Simulation summary

- Ti-Ni-Zn compound Ti3Ni4Zn in R-3m, #166: r2SCAN plasma frequency 3.24 eV, rms Fermi velocity ⟨v_F²⟩^(1/2) 2.53 ×10⁵ m/s, product of electrical resistivity ρ and carrier mean free path λ 12.9 ×10⁻¹⁶ Ω m², minimum plasma frequency 3.00 eV, ωp,max 3.36 eV, electrical resistivity times electron mean free path (ρ·λ) for transport along the best axis 12.1 ×10⁻¹⁶ Ω m²
- chalcopyrite CuGaSe2, Ru_{Ga}, 1 in 8: r2SCANh calculated energy separation between the highest filled and lowest empty states 0.000 eV, cell spin magnetic moment 1 μ_B, largest atomic spin magnetic moment 0.913 μ_B
- La-Y-In compound La5YIn3 in P63/mcm, #193: r2SCAN La 5d PDOS at EF (states/eV/La atom) 1.14, La 4f PDOS at EF (states/eV/La atom) 0.12, Y 4d PDOS at EF (states/eV/Y atom) 1.16, In 5s PDOS at EF (states/eV/In atom) 0.025, In 5p PDOS at EF (states/eV/In atom) 0.38
- Sr-Sc-In compound SrSc5In3 in P63/mcm, #193: r2SCAN (remark: metallic, and in good metals electrons carry most of the heat) Pugh ratio (K/G) 1.54, P-wave velocity VP 4.72 km s⁻¹, shear wave velocity 2.78 km s⁻¹, mean sound speed 3.08 km s⁻¹, TD 315 K, minimum lattice thermal conductivity 0.67 W/m·K
- Nb-Mo-Ag-Al compound Nb3Mo3AgAl in Pmm2, #25: PBEsol ρ 9.008 g/cm³, average nearest-neighbor distance 2.555 angstrom, length of lattice vector a 5.034 angstrom, unit-cell parameter b 5.072 angstrom, cell parameter along the c axis 5.064 angstrom, ⟨dNN⟩ (Ag site, 12-fold coordination) 2.840 angstrom
- C14H12B2O4 in P21/c, #14: r2SCAN+rVV10 electric field gradient Vzz at B 3.07 ×10²¹ V/m², B quadrupolar asymmetry parameter ηQ 0.44, absolute value of eQV_zz/h at the boron nucleus 3.01 MHz, highest ν_NQR(B) 1.55 MHz
- vanadium rhodium phosphide (VRhP) in Pnma, #62: r2SCAN Rh–P nearest-neighbor distance 2.28 angstrom, V–P nearest-neighbor distance 2.48 angstrom
- rubidium promethium bismuth sulfide (Rb2PmBiS4) in P2/m, #10: r2SCAN+rVV10 (remark: 4f levels left out) E above hull 0.0 meV/atom, ρ 4.76 g/cm³, formation enthalpy with spin-orbit coupling -1.503 eV/atom